We ran r2SCAN meta-GGA on Zr13Co14Sn7Te6 in R3 and found that its enthalpy of formation is -0.60 eV per atom.
We ran r2SCAN+rVV10 on RbPb3O3F3 in R3 and found that its enthalpy of formation is -1.81 eV per atom.